Simulation summary

| Formula | Symmetry | Theory | Conventional cell volume (8 atoms) [Å³] |
|---|---|---|---|
| ordered CdS0.5Se0.5 | P3m1 | GGA-PBE | 223.9 |